Simulation summary

Crystal  Space group  Functional  Result  lab value
orthorhombic Sc3GaS6  Cmc21  r²SCAN  energy above hull 75 meV/atom; cohesive energy 5.04 eV/atom; density 3.31 g/cm³  -
cubic antiperovskite Sr3GeO  Pm-3m  r2SCAN+rVV10  energy above hull 13 meV/atom; cohesive energy 4.17 eV/atom; density 4.61 g/cm³  -
monoclinic CuSe2O5  P21/c  r²SCAN  energy above hull 0.0 meV/atom; cohesive energy 3.67 eV/atom; density 4.48 g/cm³  -
trigonal LiTl2RhBr6  P-3m1  r2SCAN+rVV10  energy above hull 4 meV/atom; cohesive energy 3.06 eV/atom; density 5.95 g/cm³; formation energy with spin-orbit coupling -0.916 eV/atom  -
trigonal BeRe2O8  P-3m1  r2SCAN+rVV10  energy above hull 35 meV/atom; cohesive energy 5.74 eV/atom; density 5.67 g/cm³; formation energy with spin-orbit coupling -1.850 eV/atom  -
cubic perovskite PbZrO3  -  r²SCAN  energy above hull 92 meV/atom; cohesive energy 6.06 eV/atom; density 7.99 g/cm³; formation energy with spin-orbit coupling -2.584 eV/atom  density 7.9826 g/cm³ (cubic perovskite, 520 K, X-ray density from lattice constant)
C9H18S2Te  P21  r2SCAN+rVV10  energy above hull 97 meV/atom; cohesive energy 4.10 eV/atom; density 1.85 g/cm³; formation energy with spin-orbit coupling -0.096 eV/atom  -
orthorhombic BaSrSn  Pnma  r²SCAN  energy above hull 0.0 meV/atom; cohesive energy 3.16 eV/atom; density 4.58 g/cm³; formation energy with spin-orbit coupling -0.793 eV/atom  -
orthorhombic TlPdPaS3  Cmcm  r2SCAN+rVV10  energy above hull 0.0 meV/atom; cohesive energy 5.08 eV/atom; density 7.66 g/cm³; formation energy with spin-orbit coupling -1.249 eV/atom  -
K2HgNpS4  P2/m  r2SCAN+rVV10  energy above hull 55 meV/atom; cohesive energy 3.81 eV/atom; density 5.22 g/cm³; formation energy with spin-orbit coupling -1.327 eV/atom  -
monoclinic Na3Mn2TaSe6  C2/m  r²SCAN  energy above hull 22 meV/atom; cohesive energy 3.82 eV/atom; density 5.19 g/cm³; formation energy with spin-orbit coupling -1.084 eV/atom  -
orthorhombic Si  P2221  r²SCAN  energy above hull 60 meV/atom; cohesive energy 4.61 eV/atom; density 2.25 g/cm³  Si (Fd-3m): density 2.3 g/cm³ (298 K, rounded value); Si (diamond, Fd-3m): cohesive energy 4.55 eV per atom
monoclinic K2CrH2F8  P21/c  r2SCAN+U  energy above hull 0.0 meV/atom; density 2.68 g/cm³  -
hexagonal Na6HgO4  P63mc  r²SCAN  energy above hull 102 meV/atom; cohesive energy 2.85 eV/atom; density 4.18 g/cm³; formation energy with spin-orbit coupling -1.191 eV/atom  -
monoclinic Tl2Sb2OF10  P2/c  r²SCAN  energy above hull 0.0 meV/atom; cohesive energy 3.76 eV/atom; density 5.89 g/cm³; formation energy with spin-orbit coupling -2.333 eV/atom  -
orthorhombic Li4Ca2ThAs4  Immm  r²SCAN  energy above hull 22 meV/atom; cohesive energy 3.74 eV/atom; density 4.72 g/cm³; formation energy with spin-orbit coupling -1.201 eV/atom  -